Simulation summary

We ran PBEsol on HSE06 bands + spin-orbit coupling on cubic Sr2Si [Fm-3m] and found that its directionally averaged electron mobility at room temperature is 62.78 cm²/(V s), its average in-plane electron mobility at room temperature (strain plane) is 62.78 cm²/(V s), its electron mobility perpendicular to the strained plane at room temperature is 62.78 cm²/(V s), its orientation-averaged mobility of holes at room temperature is 15.60 cm²/(V s), its average hole drift mobility in the plane of strain at room temperature is 15.60 cm²/(V s) and its hole mobility perpendicular to the strained plane at room temperature is 15.60 cm²/(V s).